First-principles data

La3Th (P4/nmm, No. 129) was studied in DFT-r2SCAN, where its volume of the conventional unit cell (Z = 2) equals 285.7 Å³ and its volume per atom equals 35.71 Å³.
Hf3Te2 (I4/mmm, No. 139) was studied in r2SCAN+rVV10, where its volume of the conventional unit cell equals 247.6 Å³, its number of formula units Z equals 2 and its volume per atom equals 24.76 Å³.
Ag6Ti2CrF18 (P-3m1, No. 164) was studied in PBE+U, where its volume of the conventional unit cell (27 atoms) equals 425.5 Å³.
spinel trisilicon tetranitride was studied in DFT-PBE, where its volume of the conventional unit cell equals 472.4 Å³, its number of formula units Z equals 8 and its volume per atom equals 8.436 Å³.
Within DFT-r2SCAN, BePb2SSe2 (P-3m1) is found to have a volume of the conventional unit cell (6 atoms) of 139.6 Å³ and a volume per atom of 23.26 Å³.
Within DFT-PBEsol, Pb4Sn2Ta2O13 (Imm2, No. 44) is found to have a volume of the conventional unit cell (Z = 2) of 598.9 Å³.
Ag4ZnCl6 (Cc) was studied in r2SCAN+rVV10, where its volume of the conventional unit cell (44 atoms) equals 1028 Å³.
Within DFT-PBEsol, Ta3NbC2 (Pm, No. 6) is found to have a volume of the conventional unit cell of 82.00 Å³ and a number of formula units Z of 1.